When CuNiRhO4 in Imma is calculated with HSE, the maximum absolute site-projected moment within Ni spheres is 1.56 Bohr magnetons, the maximum absolute site-projected moment within Cu spheres is 0.75 Bohr magnetons and the maximum absolute site-projected moment within Rh spheres is 0.47 Bohr magnetons.

When NiV2Te2O10 in P-1 is calculated with HSE, the maximum absolute site-projected moment within Ni spheres is 1.71 Bohr magnetons.